DFT results

pyrochlore La2Hf2O7 in Fd-3m by HSE06 -> unit cell volume (88 atoms) 1247 Å³